Simulation summary

SnWTa$_{2}$S$_{8}$ (Cm), external pressure of 1 GPa
functional: r²SCAN+D3(BJ)
mean density of states in a window of roughly ±0.4 eV centred on E$_{F}$: 0.333 states/eV per atom

rock-salt indium(II) telluride
functional: HSE06
mean density of states in a window of roughly ±0.4 eV centred on E$_{F}$: 0.358 states/eV per atom

Sn$_{3}$CuAg$_{11}$Sb (Pmm2)
functional: HSE12s
mean density of states in a window of roughly ±0.4 eV centred on E$_{F}$: 0.229 states/eV per atom

In$_{6}$Ag$_{6}$Ca (C2/m), Zn-for-Ag substitution (Zn$_\text{Ag}$) (site 1 of 2), 1 of 12 replaced
functional: optB88-vdW
mean density of states in a window of roughly ±0.4 eV centred on E$_{F}$: 0.339 states/eV per atom

CdCu$_{2}$AuSc$_{4}$ (R-3m)
functional: HSE06
mean density of states in a window of roughly ±0.4 eV centred on E$_{F}$: 0.540 states/eV per atom

VMoS$_{2}$Se$_{2}$ (Pm), neutral S-on-Mo antisite (S$_\text{Mo}$) (next to 4 S and 2 Se), periodic cell with 24 atoms
functional: r2SCAN
mean density of states in a window of roughly ±0.4 eV centred on E$_{F}$: 0.275 states/eV per atom
spin polarization ratio near the Fermi energy: -25.34 %
net spin magnetisation per cell: 3.918 Bohr magnetons
largest local spin magnetic moment μ$_{spin}$: 1.001 Bohr magnetons

Ga$_{2}$AgSc$_{8}$ (C2/m)
functional: r2SCAN
mean density of states in a window of roughly ±0.4 eV centred on E$_{F}$: 1.119 states/eV per atom

Ga$_{2}$AgSe$_{4}$ (P-42m), neutral Se monovacancy (V$_\text{Se}$), periodic cell with 28 atoms
functional: HSE06
mean density of states in a window of roughly ±0.4 eV centred on E$_{F}$: 0.295 states/eV per atom

GaRhMg$_{4}$ (I4/mcm)
functional: r2SCAN
mean density of states in a window of roughly ±0.4 eV centred on E$_{F}$: 0.352 states/eV per atom

BiInMg$_{14}$ (P-6m2)
functional: r²SCAN+rVV10
mean density of states in a window of roughly ±0.4 eV centred on E$_{F}$: 0.387 states/eV per atom

2Ha-tantalum(IV) selenide, Pb-for-Ta substitution (Pb$_\text{Ta}$), 25% Pb doping
functional: LDA
mean density of states in a window of roughly ±0.4 eV centred on E$_{F}$: 0.693 states/eV per atom

Zn$_{2}$AgHf$_{2}$ (P4/mbm), neutral N interstitial (N$_\text{i}$), periodic cell with 30 atoms
functional: r2SCAN
mean density of states in a window of roughly ±0.4 eV centred on E$_{F}$: 0.502 states/eV per atom

CuPdLaCa (Amm2), Y-for-La substitution (Y$_\text{La}$), 1 of 6 replaced
functional: HSE06
mean density of states in a window of roughly ±0.4 eV centred on E$_{F}$: 0.544 states/eV per atom

CoCaC (P4/nmm)
functional: PBEsol
mean density of states in a window of roughly ±0.4 eV centred on E$_{F}$: 0.422 states/eV per atom

Sr2Mg4CuAu (C2/m), 2 + 2 superlattice
functional: BEEF-vdW
mean density of states in a window of roughly ±0.4 eV centred on E$_{F}$: 0.563 states/eV per atom

Nb$_{3}$Ta$_{3}$C$_{4}$ (Amm2)
functional: r²SCAN+SOC
mean density of states in a window of roughly ±0.4 eV centred on E$_{F}$: 0.408 states/eV per atom
excess enthalpy over a mechanical mixture of P4/mbm Nb$_{3}$C$_{2}$ and P4/mbm Ta$_{3}$C$_{2}$: 4.585 meV per atom

Ni$_{3}$PdTi$_{2}$HfP$_{4}$ (Pm), +2% biaxial strain parallel to (001), zero out-of-plane strain
functional: PBEsol
mean density of states in a window of roughly ±0.4 eV centred on E$_{F}$: 0.402 states/eV per atom
total energy per atom referenced to zero strain: 12.96 meV per atom
avg. in-plane stress (+ = tension): 7.091 GPa

Ba6IrPtAu2 (R3), neutral Pt interstitial, 30-atom cell
functional: HSE06
mean density of states in a window of roughly ±0.4 eV centred on E$_{F}$: 0.511 states/eV per atom

Cu$_{10}$ZrSr (Pmmm)
functional: BEEF-vdW
mean density of states in a window of roughly ±0.4 eV centred on E$_{F}$: 0.545 states/eV per atom

Hf3InN (Cmcm), neutral Hf vacancy (14-fold site), 30-atom cell
functional: r²SCAN+D3(BJ)-ATM
mean density of states in a window of roughly ±0.4 eV centred on E$_{F}$: 0.479 states/eV per atom

Ir$_{6}$Sc$_{2}$B (Fm-3m), Ti-for-Sc substitution (Ti$_\text{Sc}$), 1 of 8 replaced
functional: r2SCAN
mean density of states in a window of roughly ±0.4 eV centred on E$_{F}$: 0.396 states/eV per atom

Pd$_{5}$NiTi$_{2}$ (I4/mmm)
functional: LDA
mean density of states in a window of roughly ±0.4 eV centred on E$_{F}$: 0.914 states/eV per atom

Ni7As2Te (I4/mmm), Zn substituting for Ni (12-fold site), 7.14% Zn
functional: r²SCAN+SOC
mean density of states in a window of roughly ±0.4 eV centred on E$_{F}$: 0.705 states/eV per atom

Ge7Si4C3 (R3m), neutral Si vacancy (site 2 of 4), 42-atom cell
functional: r2SCAN
mean density of states in a window of roughly ±0.4 eV centred on E$_{F}$: 0.141 states/eV per atom

Ga$_{7}$Pt$_{4}$Sr$_{3}$ (P-1), Fe-for-Pt substitution (Fe$_\text{Pt}$) (5-fold site), 1 of 8 replaced
functional: PBEsol
mean density of states in a window of roughly ±0.4 eV centred on E$_{F}$: 0.491 states/eV per atom
spin polarization ratio near the Fermi energy: -9.61 %
net spin magnetisation per cell: 1.57 Bohr magnetons
largest local spin magnetic moment μ$_{spin}$: 1.764 Bohr magnetons

Ag$_{2}$FePd$_{3}$ (P4/mmm)
functional: HSE12
remark: doubtful: it relaxed to a cell whose proportions differ from the given one's by over 8%
mean density of states in a window of roughly ±0.4 eV centred on E$_{F}$: 0.265 states/eV per atom
spin polarization ratio near the Fermi energy: -24.82 %
largest local spin magnetic moment μ$_{spin}$: 3.817 Bohr magnetons

Zr6TiC7 (C2/m), Sc substituting for Zr (site 1 of 3), 1 in 18
functional: HSE06
mean density of states in a window of roughly ±0.4 eV centred on E$_{F}$: 0.126 states/eV per atom

anticotunnite dimagnesium silicide, Cu-for-Mg substitution (Cu$_\text{Mg}$) (12-fold site), 1 of 16 replaced
functional: rev-vdW-DF2
mean density of states in a window of roughly ±0.4 eV centred on E$_{F}$: 0.235 states/eV per atom

ZnPtSrSi$_{2}$ (F222)
functional: HSE06
mean density of states in a window of roughly ±0.4 eV centred on E$_{F}$: 0.282 states/eV per atom

Cr4Ir3Rh (I4/mmm)
functional: PBEsol
mean density of states in a window of roughly ±0.4 eV centred on E$_{F}$: 1.069 states/eV per atom
Hill shear modulus: 188.8 GPa
aggregate Young's modulus Y (VRH): 474.7 GPa
highest zone-center phonon frequency of the computed cell: 243.0 cm⁻¹
VRH Poisson's ratio: 0.257
longitudinal acoustic velocity (polycrystalline average): 6.297 km s⁻¹

Y4HfN5 (I4/m), B substituting for N (next to 2 Hf and 4 Y), 1 in 15
functional: r²SCAN+rVV10
mean density of states in a window of roughly ±0.4 eV centred on E$_{F}$: 0.112 states/eV per atom

AlCuNb (I4mm), neutral H interstitial (H$_\text{i}$), periodic cell with 27 atoms
functional: MN15-L
mean density of states in a window of roughly ±0.4 eV centred on E$_{F}$: 0.363 states/eV per atom